formula	symmetry	functional	result
MnAlSi	I4mm	DFT-r2SCAN	frequency of the lowest Γ-point optical mode (negative values denote imaginary frequencies) 313.9 cm^-1
tetragonal Rh<sub>2</sub>PdSi	P4/mmm	DFT-r2SCAN	average Rh Bader charge -0.57 e; average Pd Bader charge -0.12 e; average Si Bader charge 1.26 e